First-principles data

| Crystal | Symmetry | Theory | Remark | Result |
|---|---|---|---|---|
| Zn5SeS4(210) | I-4 | band alignment in G0W0 (on r2SCAN's bands) | - | surface ionisation energy by G0W0 at the most stable face 7.25 eV |
| Sr2SiO4(001) | Pnma | G0W0@r2SCAN, with the vacuum from r2SCAN | from the mean of two faces 0.4 eV apart; about 1.9 eV more on a face of like energy | surface ionisation energy by G0W0 at the most stable face 6.29 eV; surface electron affinity by G0W0 at the most stable face -0.09 eV |
| RbInW2O8(010) | P2/c | band alignment in G0W0 (on r2SCAN's bands) | - | surface ionisation energy by G0W0 at the most stable face 7.88 eV; surface electron affinity by G0W0 2.68 eV |
| PbTiSnO6(010) | Pca21 | band alignment in G0W0 (on r2SCAN's bands) | about 0.8 eV less on a face of like energy | surface ionisation energy by G0W0 at the most stable face 8.84 eV; surface electron affinity by G0W0 6.27 eV |